KLi<sub>2</sub>BP<sub>2</sub> (I4/mmm, #139) by DFT-PBE => density 1.68 g/cm³, energy above competing phases 63 meV/atom, cohesive energy 3.37 eV/atom
V<sub>2</sub>O<sub>5</sub> (P2<sub>1</sub>, #4) by DFT-r2SCAN => density 4.15 g/cm³, energy above competing phases 65 meV/atom, cohesive energy 5.77 eV/atom; vs experimental value: V2O5 (Pmmn): cohesive energy 5.56 eV per atom; V2O5 (orthorhombic, Pmmn): density 3.36 g/cm³
Tl2ZnGeO4 (I-4) by DFT-r2SCAN => density 7.88 g/cm³, energy above competing phases 38 meV/atom, cohesive energy 3.99 eV/atom
LiCaF<sub>3</sub> (Cmcm, #63) by r²SCAN+rVV10 => density 2.99 g/cm³, energy above competing phases 52 meV/atom, cohesive energy 5.09 eV/atom
Te2Br (Imm2) by r²SCAN+rVV10 => density 5.52 g/cm³, energy above competing phases 58 meV/atom, cohesive energy 2.29 eV/atom, states at Fermi level 0.22 per eV per atom; vs experimental value: Te2Br (Pnma): density 5.8 g/cm³ (single crystal, X-ray density, X-ray diffraction)
Ni<sub>2</sub>RhPt<sub>2</sub> (I4mm, #107) by DFT-r2SCAN => density 15.23 g/cm³, cohesive energy 5.30 eV/atom, states at Fermi level 0.954 per eV per atom
K2FeF5 (P4/mmm) by r²SCAN+U => density 2.75 g/cm³, energy above competing phases 40 meV/atom; vs experimental value: K2FeF5 (orthorhombic, Pn2_1a, Pna21): density 3.16 g/cm³ (measured density)
ThC<sub>4</sub> (C2/m, #12) by DFT-r2SCAN => density 7.68 g/cm³, cohesive energy 7.42 eV/atom, states at Fermi level 0.224 per eV per atom
perovskite KNiF<sub>3</sub> (Pm-3m, #221) by DFT-r2SCAN => density 3.99 g/cm³, energy above competing phases -24 meV/atom, cohesive energy 4.27 eV/atom; vs experimental value: density 3.986 g/cm³ (cubic perovskite, 298 K, X-ray density)
Na<sub>2</sub>CaAu<sub>3</sub> (P-3m1, #164) by DFT-r2SCAN => density 8.51 g/cm³, cohesive energy 2.93 eV/atom, states at Fermi level 0.225 per eV per atom
A15 Nb<sub>3</sub>In by DFT-r2SCAN => density 8.733 g/cm³, mean distance to the nearest neighbour 2.733 Å, lattice constant a 5.309 Å, mean distance from the In site to its 12 nearest neighbours 2.968 Å; vs experimental value: a = 5.303 Å (A15, high-pressure phase)
U<sub>3</sub>O<sub>8</sub> (Cmmm, #65) by r²SCAN+U => density 8.28 g/cm³, energy above competing phases 6 meV/atom; vs experimental value: U3O8 (orthorhombic, Amm2): density 8.4 g/cm³ (approximate)